First-principles data

Task: estimate the AM05 result for BaCa2Ge3La3Sn3 (space group C2, No. 5) (remark: doubtful: it includes the strain energy of another functional's geometry).
Answer: mixing energy relative to CaLaGeSn and BaLaGeSn in the Amm2 structure 12.31 meV per atom

Q: What does PBEsol give for NiPd5Si6 (space group C2/m, No. 12)?
A: The E_f is -0.34 eV per atom.

Task: estimate the r2SCAN result for Hf3Si2 (space group P4/mbm) (-0.5% biaxial strain in the (001) plane).
Answer: near-Fermi-level density of states (DOS, window half-width ≈ 0.2 eV) 0.617 states/eV per atom, energy difference ΔE with respect to the unstrained lattice 0.832 meV per atom and average of the two in-plane principal stresses (tension taken as positive) -1.543 GPa

Q: What does r²SCAN+rVV10 shifted to the HSE06 gap give for C12H17ClN2OS (space group P-1, No. 2)?
A: The static refractive index n(0) is 1.75, the ε_inf is 3.07, the index of refraction at 589 nm is 1.79, the long-wavelength birefringence is 0.199, the optical anisotropy Δn (589 nm) is 0.227 and the Abbe no. is 27.

Q: What does r2SCAN give for Hf3N8NbZr3 (space group R-3m, No. 166)?
A: The N(E_F) with SOC is 0.27 per eV per atom and the cohesive energy per atom with spin-orbit coupling (SOC) is 7.08 eV per atom.

Q: What does r²SCAN+rVV10 shifted to the HSE06 gap give for K2Zn2AsP (space group P-6m2)?
A: The static refractive index n(0) is 2.69, the ε_inf is 7.25, the index of refraction at 589 nm is 3.15, the long-wavelength birefringence is 0.726, the optical anisotropy Δn (589 nm) is 1.138 and the lowest photon energy with direct absorption coefficient α_dir ≥ 1 μm⁻¹ is 1.44 eV.

Q: What does r²SCAN+rVV10 give for 1T-HfTe2?
A: The energy of exfoliation is 20.1 meV/Å^2 and the exfoliation energy E_exf (dispersion term omitted) is 4.68 meV/Å^2.

Q: What does r²SCAN+rVV10 give for C13H8AgF3N4O3S2 (space group P-1, No. 2)?
A: The electron effective mass along a direction 28° from [10−1] is 1.4 m_e, the electron effective mass along a direction 6° from [1−11] is 8.5 m_e and the electron effective mass along a direction 12° from [111] is 16 m_e.